Calculated properties

InGaSSe2 [Cc], -1% biaxial strain in the (010) plane / r²SCAN / total (electronic + ionic) dielectric constant 10.8
NiCd$_3$ [P4$_2$/mnm] / r²SCAN / calculated band gap 0.00 eV
LiGa$_2$AsTe$_2$ [I-4m2] / r2SCAN+rVV10 / shear modulus of elasticity 19 GPa / elastic modulus (E) 50 GPa
W$_2$NbS$_5$Te [P3m1] / GFN1-xTB (tight binding) / average volume per atom 16.9 Å³ per atom
CaZnCdSO$_6$ [R3] / r²SCAN (remark: doubtful: the cells may differ in a second way, such as a distortion that only some of them made, so their differences needn't come from the stated change) / average volume per atom 10.7 Å³ per atom
Sc$_2$MnGa [P4/mmm] / r²SCAN / density ρ 4.678 g/cm3 / average nearest-neighbor distance ⟨d$_{NN}$⟩ 2.913 angstrom / lattice parameter a 3.380 angstrom / length of lattice vector c 6.666 angstrom / avg. NN distance at the Mn site (8 neighbors) 2.912 angstrom
C$_{12}$H$_2$Cl$_2$N$_8$O$_{14}$ [P2$_1$/c] / r2SCAN+rVV10 / average volume per atom 11.9 Å³ per atom
Sc2V3O8 [P-1] / r2SCAN+U / single-crystal elastic constant C11 288 GPa / single-crystal elastic constant C12 123 GPa / single-crystal elastic constant C13 129 GPa / single-crystal elastic constant C22 314 GPa / single-crystal elastic constant C23 121 GPa / single-crystal elastic constant C33 356 GPa
Sr2Zr7O16 [R-3] / r²SCAN / average on-site IFC (Sr) 128 N/m / average on-site IFC (Zr) 344 N/m / average on-site IFC (O) 199 N/m
Ba$_3$Au$_4$ [R-3] / r²SCAN / electric field gradient V$_{zz}$ at Ba -4.48 ×10²¹ V/m² / η of the EFG at Ba 0.85 / unsigned quadrupole coupling constant (QCC) of Ba 25.6 MHz / highest NQR transition frequency for Ba 14.2 MHz
TiTaCo$_2$ [Fm-3m] / r²SCAN / CIELAB lightness L* 74 / redness (a*) 1 / b* -2 / C* value in CIELAB color space 2
Y$_5$Ni$_2$Bi [I4/mcm] / r²SCAN / shear modulus of elasticity 22.2 GPa / elastic modulus (E) 59.5 GPa / Poisson's ratio (μ) 0.34 / density ρ 6.39 g/cm3 / incompressibility K 62.6 GPa / universal anisotropy index (5G_V/G$_R$ + K$_V$/K$_R$ − 6) 0.73